Computed values

We ran HSE06 on sarabauite (CaSb10O10S6) and found that its magnetic moment is 0.00 μB per formula unit. When monoclinic ZnNi7Mo2 in C2/m is calculated with PBE, the total magnetic moment is 0.00 μB per formula unit.